Compound, Space group, Case, Functional, Remark, Result
In₃MoO₆, P1, -, r²SCAN+U, -, bulk modulus 150 GPa
ordered Ge₀.₅Si₀.₅, P-3m1, temp. 600 K, r2SCAN, -, lattice thermal conductivity (a) 34 W/(m K); lattice thermal conductivity (b) 34 W/(m K); lattice thermal conductivity (c) 23 W/(m K)
CaZn₇O₈, P3m1, -, r2SCAN, -, gap slope with pressure 12.9 meV/GPa; theoretical gap slope with log volume -1.76 eV; hydrostatic bulk modulus 137 GPa
amorphous Si4O5N2, -, "interstitial Co, mean over sites", HSE06, this method failed its lab check in oxides; a learned potential made the glass; HSE06 spreads holes too much in silica, transition level above valence band (+2/+1) 1.13 eV; transition level below conduction band (+2/+1) 4.32 eV; transition level above valence band (+1/0) 3.01 eV; transition level below conduction band (+1/0) 2.44 eV
V₅MoRu₄, P4/mmm, -, r2SCAN, -, field gradient Vzz (Mo) 6.54 ×10²¹ V/m²; field gradient's asymmetry (Mo) 0.00; quadrupole coupling size (Mo) 3.48 MHz; highest NQR line (Mo) 1.04 MHz
GaGe₂Bi, I-42d, -, r²SCAN+rVV10, -, bulk modulus 55 GPa
MgB₂O₄ (magnesium metaborate), P2₁/c, "temperature: 300, mass of: Mg, mass: 6.0", "Boltzmann equation in r²SCAN, with Mg's mass set to 6", -, "share of the lattice thermal conductivity that is tunnelling between modes at 300 K by the Boltzmann equation in r2SCAN, with one element's mass changed 28.66 %; share of the heat-carrying phonons' scattering that is by four-phonon collisions at 300 K by the Boltzmann equation in r2SCAN, with one element's mass changed 15.6 %; free path beyond which half of the heat is carried at 300 K by the Boltzmann equation in r2SCAN, with one element's mass changed 8.2 nm; lattice thermal conductivity along a at 300 K by the Boltzmann equation in r2SCAN, with one element's mass changed 3.81 W/(m K); lattice thermal conductivity along b at 300 K by the Boltzmann equation in r2SCAN, with one element's mass changed 4.20 W/(m K); lattice thermal conductivity along c at 300 K by the Boltzmann equation in r2SCAN, with one element's mass changed 4.58 W/(m K)"
Ca₂CoPt₄Ge₃, P-4m2, -, r2SCAN, -, states at the Fermi level per eV per atom of its element (Ca 3d) 0.27; states at the Fermi level per eV per atom of its element (Co 3d) 0.73; states at the Fermi level per eV per atom of its element (Pt 5d) 0.50; states at the Fermi level per eV per atom of its element (Ge 4s) 0.032; states at the Fermi level per eV per atom of its element (Ge 4p) 0.49
V3W3B8, Pmm2, -, r2SCAN, -, states at Fermi level with spin-orbit coupling 0.33 per eV per atom; cohesive energy with spin-orbit coupling 6.77 eV/atom
BaPtSbO₆, P312, -, r2SCAN, -, log moment slope with log volume 0.04; hydrostatic bulk modulus 89.9 GPa
CsTmZnTe₃, Cmcm, "N substitutional on Te (NTe), 8f (0, 0.38, 0.55)", HSE06, 4f levels left out, transition level above valence band (+1/-1) 0.26 eV; transition level below conduction band (+1/-1) 1.83 eV
Ru3IrO8, Immm, at 300 K, r2SCAN, -, lattice thermal conductivity (a) 92 W/(m K); lattice thermal conductivity (b) 59 W/(m K); lattice thermal conductivity (c) 52 W/(m K)
Ba₂Pt₆SnGe, C2/m, -, r2SCAN, -, resistivity times mean free path along worst axis 42.6 ×10⁻¹⁶ Ω m²
RhIr₂, I4/mmm, -, r2SCAN, -, shear modulus 214 GPa; Young's modulus 531 GPa; Poisson ratio 0.24; density 19.2 g/cm³; hydrostatic bulk modulus 345 GPa; universal anisotropy index 0.17
Cu2Al2Se3S, C2, Mg on Cu's site, HSE06, further charges may be stable, transition level above valence band (+1/-1) 2.37 eV; transition level below conduction band (+1/-1) 0.09 eV
SrP₃, C2/m, "(100) slab, terminated by P over 2 P", r2SCAN, -, work function 4.38 eV
Sb₂OSe₂, C2/m, n-type carriers, r²SCAN with spin–orbit coupling, "The undoped crystal's own electrons and holes change the coefficient by 10 μV/K or more up to 10¹⁸ per cm³ at 900 K, and the second set's often at heavier doping and lower temperature too. Those values hang on the gap, and on giving electrons and holes the same relaxation time. r2SCAN usually makes a gap too narrow. HSE06 gives these bands a gap of 1.35 eV", Seebeck coefficient at 600 K (doping 1e+18 per cm³) -608 μV/K; Seebeck coefficient at 600 K (doping 1e+19 per cm³) -410 μV/K; Seebeck coefficient at 600 K (doping 1e+20 per cm³) -214 μV/K; Seebeck coefficient at 600 K (doping 1e+21 per cm³) -32 μV/K
Y6PuO12, R-3, -, r²SCAN+U, -, volume 14.0 Å³/atom
Ca₂BiCrO₆, Cmc2₁, -, r²SCAN+U, -, bulk over shear modulus 2.22; longitudinal sound speed 4.85 km/s; transverse sound speed 2.57 km/s; mean sound speed 2.88 km/s; Debye temperature 351 K; minimum lattice thermal conductivity 0.93 W/(m K)
InSbS₃, P3m1, -, LDA, doubtful, hole mass (harmonic mean over directions) 0.727 m_e
Y₄Se₃O₄, Amm2, -, PBEsol0, "doubtful: the k-mesh, or the interpolation on it, may be too coarse", theoretical band gap 2.78 eV
LaAl₃(BO₃)₄, R32, "temperature: 300, grain: 20", Boltzmann equation in the hybrid HSE06, -, "mean lattice thermal conductivity at 300 K by the Boltzmann equation in HSE06 8.64 W/(m K); lattice thermal conductivity in its worst direction at 300 K by the Boltzmann equation in HSE06 7.76 W/(m K); ratio of the best direction's lattice thermal conductivity to the worst's at 300 K by the Boltzmann equation in HSE06 1.17; mean width of the phonons, as a share of their frequency, at 300 K by the Boltzmann equation in HSE06 1.10 %; share of the lattice thermal conductivity that is tunnelling between modes at 300 K by the Boltzmann equation in HSE06 7.00 %; mean lattice thermal conductivity in HSE06 at 300 K in grains of 20 nm 4.5 W/(m K)"
"non-crystalline silicon lanthanum oxynitride (La/(Si+La) = 0.25, N/(N+O) = 0.67)", -, -, r²SCAN+rVV10, a learned potential made the glass, harmonic heat capacity (100 K) 0.169 J/(g K); harmonic heat capacity (150 K) 0.268 J/(g K); harmonic heat capacity (200 K) 0.354 J/(g K); harmonic heat capacity (250 K) 0.427 J/(g K); harmonic heat capacity (300 K) 0.487 J/(g K); harmonic heat capacity (400 K) 0.576 J/(g K)
tetragonal Mo₂N(101)/monoclinic ScAl₃N₄(010) [wurtzite (11-20)] junction, -, -, r²SCAN+rVV10, this method failed a lab check: work of separation, work of separation 3.00 J/m²
Mg₂CrRh₃, Cmmm, -, r2SCAN, -, theoretical band gap 0.00 eV
ordered MgIn₀.₈Al₀.₂, P4/mmm, -, r2SCAN, -, mean Bader charge (Mg) 1.47 e; mean Bader charge (In) -1.44 e; mean Bader charge (Al) -1.60 e
CuInTeO₆, P4₂nm, -, r2SCAN, -, largest spin moment within a sphere 1.02 μB; best other order less best altermagnet -48 meV per magnetic atom
MgAl₇, Fm-3m, -, r2SCAN, -, reflectance (450 nm) 89 %; reflectance (550 nm) 89 %; reflectance (633 nm) 85 %; reflectance (650 nm) 83 %
KTi₂F₇, Cmmm, -, HSE06, -, net moment 0.20 μB/atom
CsAgSeBr₆, P312, -, r²SCAN+rVV10, -, field gradient Vzz (Se) 0.37 ×10²¹ V/m²; field gradient's asymmetry (Se) 0.00; field gradient Vzz (Br) 46.5 ×10²¹ V/m²; field gradient's asymmetry (Br) 0.28; quadrupole coupling size (Br) 347 MHz; highest NQR line (Br) 176 MHz
RbCuAuSe₂, Cmme, -, r²SCAN+rVV10, -, theoretical band gap 0.00 eV
AlCr2VO6, R3, -, r²SCAN+U shifted to the HSE06 gap, -, refractive index at long wavelengths 2.14; electronic permittivity 4.56; refractive index at 589 nm 2.20; birefringence at long wavelengths 0.001; birefringence at 589 nm 0.002; Abbe number 23